DFT results

Q: What does r²SCAN+U give for NiO6TiY2 (P21/c, #14)?
A: The distance to the next valence band of its spin is 0.00 eV.